Calculated properties

compound, symmetry, functional, result
Th2CBr, R-3m, r²SCAN+rVV10, unit cell volume (hexagonal axes) 275.6 Å³; number of atoms in the cell 12
La2Rh3Al, R-3m, MACE-MPA-0 (machine-learned potential), conventional cell volume (hexagonal axes) 351.1 Å³; number of atoms in the cell 18
fluorite-type BaCl2, -, r2SCAN, unit cell volume 394.4 Å³; number of atoms in the cell 12; volume per atom 32.87 Å³
RbFeO2, P42/mnm, r²SCAN+U, unit-cell volume 1055 Å³; number of formula units Z 12
LiNbO3-type MgTiO3, R3c, r2SCAN, unit-cell volume (hexagonal axes) 305.4 Å³; number of atoms in the cell 30; volume per atom 10.18 Å³
beta-Nb2N, P-31m, PBEsol, cell volume 118.7 Å³; number of formula units Z 3
Pb2OF4, C2/c, r2SCAN, unit cell volume (Z = 4) 514.4 Å³; volume per atom 18.37 Å³
MoW6Al, R-3m, r2SCAN, "volume of the conventional unit cell (hexagonal axes, 24 atoms) 376.8 Å³"